First-principles data

Task: estimate the r2SCAN+rVV10 result for Ag4I3Br in I-42m.
Answer: energy above hull 37 meV/atom, cohesive energy 2.59 eV/atom, density 5.56 g/cm³ and formation energy with spin-orbit coupling -0.261 eV/atom

Q: What does r2SCAN give for Tm(SeO3)Cl in Pnma (remark: 4f levels left out)?
A: The energy above hull is 0.0 meV/atom and the density is 5.14 g/cm³.

Q: What does r2SCAN+rVV10 give for Ag1 Br4 Rh1 in C2/m?
A: The energy above hull is 42 meV/atom, the cohesive energy is 2.97 eV/atom and the density is 5.83 g/cm³.

Q: What does r2SCAN+rVV10 give for C₂₈H₂₈Br₂N₄O₁₀Zn in P1̄?
A: The energy above hull is 207 meV/atom, the cohesive energy is 4.92 eV/atom and the density is 1.88 g/cm³.

Q: What does r2SCAN+rVV10 give for C₁₀H₁₃NO₄ in P1̄?
A: The energy above hull is 155 meV/atom, the cohesive energy is 4.80 eV/atom and the density is 1.50 g/cm³.

Q: What does r2SCAN+rVV10 give for CuAlCr4Te8 in F-43m?
A: The energy above hull is 0.0 meV/atom, the cohesive energy is 3.51 eV/atom, the density is 6.06 g/cm³ and the formation energy with spin-orbit coupling is -0.433 eV/atom.

Q: What does r2SCAN+U give for Np1 O8 P2 Ra1 in C2/c?
A: The energy above hull is 0.0 meV/atom and the density is 6.66 g/cm³.

Q: What does r2SCAN+U give for manganese tellurite in Pnma?
A: The energy above hull is 38 meV/atom, the density is 5.83 g/cm³ and the formation energy with spin-orbit coupling is -1.535 eV/atom.

Task: estimate the r2SCAN result for F6 Ir1 K1 Rb2 in C2/m.
Answer: energy above hull 0.0 meV/atom, cohesive energy 4.00 eV/atom, density 4.81 g/cm³ and formation energy with spin-orbit coupling -2.532 eV/atom

Q: What does r2SCAN give for O6 Te1 Y2 in P321?
A: The energy above hull is 12 meV/atom, the cohesive energy is 5.84 eV/atom, the density is 5.42 g/cm³ and the formation energy with spin-orbit coupling is -2.770 eV/atom.

Q: What does r2SCAN+U give for O4 Ti1 V1 in C222₁?
A: The energy above hull is 30 meV/atom and the density is 4.01 g/cm³.

Q: What does r2SCAN+rVV10 give for Rb4VS4 in P42/nmc?
A: The energy above hull is 0.0 meV/atom, the cohesive energy is 3.64 eV/atom and the density is 3.02 g/cm³.

Task: estimate the r2SCAN+U result for Cr1 F6 Ta1 in Fm3̄m.
Answer: energy above hull 164 meV/atom, density 3.84 g/cm³ and formation energy with spin-orbit coupling -2.984 eV/atom

Q: What does r2SCAN+rVV10 give for C₃₀H₃₀Er₂N₂O₁₆ in P1̄ (remark: 4f levels left out)?
A: The energy above hull is 147 meV/atom and the density is 2.17 g/cm³.

Task: estimate the r2SCAN+rVV10 result for Br6 Li1 Os1 Tl1 in P3̄1c.
Answer: energy above hull 64 meV/atom, cohesive energy 3.07 eV/atom, density 5.44 g/cm³ and formation energy with spin-orbit coupling -0.665 eV/atom

Task: estimate the r2SCAN+U result for Bi5 Co1 Fe4 O15 in P1.
Answer: energy above hull 22 meV/atom, density 8.36 g/cm³ and formation energy with spin-orbit coupling -1.376 eV/atom

Q: What does r2SCAN+rVV10 give for Rb3Tl4Cl8 in C2/m?
A: The energy above hull is 79 meV/atom, the cohesive energy is 3.05 eV/atom, the density is 4.27 g/cm³ and the formation energy with spin-orbit coupling is -1.507 eV/atom.

Task: estimate the r2SCAN+rVV10 result for C₂₂H₂₆N₄O₄ in P1̄.
Answer: energy above hull 156 meV/atom, cohesive energy 4.87 eV/atom and density 1.40 g/cm³

Q: What does r2SCAN+rVV10 give for CsCrGeTe3 in P21/m?
A: The energy above hull is 14 meV/atom, the cohesive energy is 3.28 eV/atom, the density is 5.31 g/cm³ and the formation energy with spin-orbit coupling is -0.590 eV/atom.

Q: What does r2SCAN+rVV10 give for C34H24F6MnN4O8 in P-1?
A: The energy above hull is 291 meV/atom, the cohesive energy is 5.19 eV/atom and the density is 1.76 g/cm³.

Q: What does r2SCAN give for H5 Li2 Ni1 in Cmcm?
A: The energy above hull is 49 meV/atom, the cohesive energy is 2.69 eV/atom and the density is 2.02 g/cm³.

Task: estimate the r2SCAN result for cadmium phosphate in P2₁/c.
Answer: energy above hull 0.0 meV/atom, cohesive energy 4.56 eV/atom and density 5.05 g/cm³
Measurements on it find a density of 5.17 g/cm³.

Task: estimate the r2SCAN+rVV10 result for H2 I3 Sc1 in P6₃/mmc.
Answer: energy above hull 50 meV/atom, cohesive energy 3.12 eV/atom, density 3.57 g/cm³ and formation energy with spin-orbit coupling -0.898 eV/atom

Task: estimate the r2SCAN+rVV10 result for CuIn5Se8 in C2.
Answer: energy above hull 0.0 meV/atom, cohesive energy 3.42 eV/atom and density 5.49 g/cm³